Simulation summary

- AuBiIn (F-43m): PET-OMAD-S (machine-learned potential) unit cell volume 311.4 Å³, number of atoms in the cell 12, volume per atom 25.95 Å³
- Re2GaC (R3m): PBEsol unit cell volume (hexagonal axes, 12 atoms) 147.2 Å³, volume per atom 12.27 Å³
- NbMn4Al8 (I4/mmm): PBEsol unit cell volume 353.1 Å³, number of atoms in the cell 26
- Na4CuAgCl6 (Cmmm): r2SCAN unit cell volume (Z = 2) 502.6 Å³
- cubic double perovskite Ba2ZnWO6: WC unit cell volume (40 atoms) 532.6 Å³
- Bi2OSe2 (P4/nmm): vdW-DF-cx unit cell volume (10 atoms) 238.0 Å³
- NiRhTeO6 (P4_2nm): r2SCAN+U unit cell volume (18 atoms) 192.2 Å³, volume per atom 10.68 Å³
- InAlO3 (R32): LDA unit cell volume (hexagonal axes, 30 atoms) 308.9 Å³
- GeSi (P-6m2): r2SCAN unit cell volume 85.32 Å³, number of formula units Z 2
- BaCaPd2O6 (Amm2): SevenNet-l3i5+D3(BJ) (machine-learned potential) unit cell volume 252.0 Å³, number of formula units Z 2
- Li2MgHg (Fm-3m): PBEsol unit cell volume 265.8 Å³, number of formula units Z 4
- ScHfZn4 (P4/mmm): PBEsol unit cell volume (6 atoms) 97.29 Å³, volume per atom 16.22 Å³
- GdY3V4O16 (C222): r2SCAN unit cell volume 644.2 Å³, number of formula units Z 2
- ZrS (P4/nmm): r2SCAN unit cell volume (4 atoms) 72.01 Å³, volume per atom 18.00 Å³
- BaLu2S4 (Fd-3m): MS0 unit cell volume 1595 Å³, number of atoms in the cell 56
- rock-salt GeC: r2SCAN unit cell volume (8 atoms) 82.06 Å³
- In2Ga4Te3S3 (Cm): optB88-vdW unit cell volume 683.1 Å³, number of formula units Z 2, volume per atom 28.46 Å³
- MgHgS2 (P-4m2): r2SCAN+rVV10 unit cell volume 95.60 Å³, number of atoms in the cell 4, volume per atom 23.90 Å³
- B2NP (P-6m2): rev-vdW-DF2 unit cell volume (Z = 1) 49.45 Å³
- pyrochlore Mn2In2O7: r2SCAN+rVV10 unit cell volume (88 atoms) 910.8 Å³, volume per atom 10.35 Å³
- TaNb3Ru2 (Amm2): PBEsol unit cell volume 194.3 Å³, number of formula units Z 2, volume per atom 16.19 Å³
- Sc2Au3Ag (P4mm): r2SCAN unit cell volume 110.2 Å³, number of formula units Z 1
- SrIBr (Pnma): r2SCAN+rVV10 unit cell volume 443.4 Å³, number of atoms in the cell 12
- Mg2TeSO8 (P-4m2): SevenNet-l3i5 (machine-learned potential) unit cell volume (12 atoms) 281.6 Å³